crystal  space group  theory  result
RuRh  P6̄m2  MACE-MPA-0 (machine-learned potential)  cell volume V (Z = 1) 27.84 Å³; volume per atom 13.92 Å³
Nb₃Ru₂Mo₂  R3̄m  HSE06  unit cell volume (hexagonal axes) 329.2 Å³; number of formula units Z 3
Co₃GeAl₂  P4/mmm  PET-OMat-S (machine-learned potential)  cell volume (6 atoms) 71.09 Å³
ZnO2  Fm-3m  LDA  unit-cell volume (Z = 4) 112.3 Å³
Ga3As2Sb  I-4m2  PBE  volume of the unit cell 309.4 Å³; number of formula units Z 2
Al₈Sn  I4/mmm  r²SCAN+rVV10  unit cell volume (18 atoms) 307.8 Å³
ZrTiV4Mo6  C2/m  PBEsol  cell volume V 356.0 Å³; number of atoms in the cell 24; volume per atom 14.84 Å³
TbHSe  P-6m2  r2SCAN  volume of the unit cell (Z = 1) 50.28 Å³
HfZrGe₂  R3̄m  HSE06  unit-cell volume (hexagonal axes) 241.2 Å³; number of formula units Z 3; volume per atom 20.10 Å³
LiGdSiS₄  I4̄  r2SCAN  volume of the unit cell 289.0 Å³; number of atoms in the cell 14
La₈RhAl₂  Immm  r2SCAN  unit-cell volume (Z = 2) 659.6 Å³; volume per atom 29.98 Å³
chalcopyrite lithium gallium selenide  -  r2SCAN  unit cell volume (16 atoms) 373.4 Å³
GaInPSb  R3m  PBEsol  cell volume V (hexagonal axes) 322.7 Å³; number of formula units Z 3
Pr₇CoNi₂₈Ru₆  P6̄  r2SCAN  unit cell volume (42 atoms) 612.8 Å³; volume per atom 14.59 Å³
Pd₈Au₂Te  C2/m  r2SCAN  cell volume 350.2 Å³; number of atoms in the cell 22
InGaAlP₃  P3m1  PBE  unit cell volume 136.1 Å³; number of formula units Z 1